Tl2PuSe3 (C2/m) | r²SCAN+rVV10 | energy above hull 15 meV/atom | cohesive energy 3.80 eV/atom | density 8.26 g/cm³ | formation energy with spin-orbit coupling -1.012 eV/atom